Calculated properties

formula	symmetry	method	result
BaTaO3 (barium tantalum oxide)	Pm-3m, No. 221	r²SCAN	cell volume (5 atoms) 68.50 Å³
Sr2UZnO6 (strontium uranium zinc oxide)	Fm-3m, No. 225	PBEsol+U	cell volume 557.4 Å³; number of atoms in the cell 40